DFT results

r2SCAN gives Zr$_{2}$TiIn$_{3}$ (Cmmm) a shear modulus of 56.6 GPa, a Young's modulus of 142 GPa, a Poisson ratio of 0.26, a density of 7.54 g/cm³, a hydrostatic bulk modulus of 97.3 GPa and a universal anisotropy index of 0.65.

r2SCAN predicts that VCo$_{8}$ (I4/mmm) has a shear modulus of 109 GPa, a Young's modulus of 277 GPa, a Poisson ratio of 0.27, a density of 8.74 g/cm³, a hydrostatic bulk modulus of 198 GPa and a universal anisotropy index of 1.4.

r2SCAN gives BaCaSi2 (Pmc21) a shear modulus of 26.4 GPa, a Young's modulus of 64.9 GPa, a Poisson ratio of 0.23, a density of 3.46 g/cm³, a hydrostatic bulk modulus of 38.3 GPa and a universal anisotropy index of 0.70.

r2SCAN predicts that Li$_{2}$Tl (Cmcm) has a shear modulus of 18.5 GPa, a Young's modulus of 45.5 GPa, a Poisson ratio of 0.23, a density of 6.38 g/cm³, a hydrostatic bulk modulus of 28.2 GPa and a universal anisotropy index of 4.0.